Simulation summary

Compound; Symmetry; Theory; Result
CaFeZrNbO7; Cc; r2SCAN+U; "unit cell volume 1065 Å³; number of formula units Z 8"
thortveitite-type Cd2As2O7; -; r²SCAN; "cell volume V 302.7 Å³; number of formula units Z 2"
Zr2CoSi2; No. 71; MACE-MPA-0 (machine-learned potential); "volume of the conventional unit cell 160.5 Å³; number of formula units Z 2"
Hf24Si7CO64; No. 111; r²SCAN; "unit-cell volume (96 atoms) 1004 Å³; volume per atom 10.46 Å³"
Pt2AgGa; P4/mmm; HSE; "unit cell volume 61.75 Å³; number of atoms in the cell 4; volume per atom 15.44 Å³"
La2Mn2CSi2; C2/m; PET-OMat-S (machine-learned potential); "unit cell volume 254.6 Å³; number of formula units Z 2; volume per atom 18.19 Å³"
Sm2Co9Ga8; R-3m; r²SCAN; "cell volume (hexagonal axes) 814.0 Å³; number of formula units Z 3"
Li2MgCr3O8; No. 166; PBE+U; "unit cell volume (hexagonal axes) 436.4 Å³; number of formula units Z 3"